DFT results

Task: estimate the r2SCAN result for CuHf6P2 (space group P-62m).
Answer: CIELAB lightness L* 77, CIELAB a* 1, b* value 2 and chroma C* 2

Task: estimate the r2SCAN result for ScPd5Al (space group P4/mmm).
Answer: CIELAB lightness L* 80, CIELAB a* -3, b* value -2 and chroma C* 4

Task: estimate the r2SCAN result for Ge4Ir3La2Zn (space group P-4m2).
Answer: CIELAB lightness L* 74, CIELAB a* 1, b* value 8 and chroma C* 8

Q: What does r2SCAN give for Cr3N2 (space group I4/mmm)?
A: The CIELAB lightness L* is 75, the CIELAB a* is -1, the b* value is 3 and the chroma C* is 3.

Task: estimate the r2SCAN result for Hf2SeS2 (space group Immm).
Answer: CIELAB lightness L* 61, CIELAB a* 22, b* value 5 and chroma C* 22

Task: estimate the r2SCAN result for Ba3Cu9Zn2 (space group Immm).
Answer: CIELAB lightness L* 80, CIELAB a* 2, b* value 6 and chroma C* 6

Q: What does r2SCAN give for Ag15In4Sn (space group P4/mmm)?
A: The CIELAB lightness L* is 93, the CIELAB a* is -1, the b* value is 13 and the chroma C* is 13.

Q: What does r2SCAN give for Ir3TiY2 (space group P63/mmc)?
A: The CIELAB lightness L* is 78, the CIELAB a* is 3, the b* value is 1 and the chroma C* is 3.